According to r2SCAN meta-GGA, BaMg2As2 [I4/mmm] has a net moment per formula unit of 0.00 μB.

According to r²SCAN+rVV10, tellurium(IV) oxide (TeO2) [P3221, trigonal] has a net moment per formula unit of 0.00 μB.